Simulation summary

We ran r²SCAN solubilities by mass action, with pair-diffusion equations on Ge:As (60 nm, 8×10¹⁹ cm⁻³) on Ge:Ga (1×10¹⁷ cm⁻³) after 800 °C/0.028 s annealing and found that its active surface doping concentration is 3.18 10¹⁹ cm⁻³.

When Si wafer with 1×10¹⁸ atoms/cm³ B in the bulk and 1×10²¹ atoms/cm³ P initially in the top 20 nm after a 1250 °C, 0.0054 s drive-in at 0.6× the interstitial level is calculated with r²SCAN solubility by mass action in a pair-diffusion simulation, the active surface doping concentration is 32.6 10¹⁹ cm⁻³.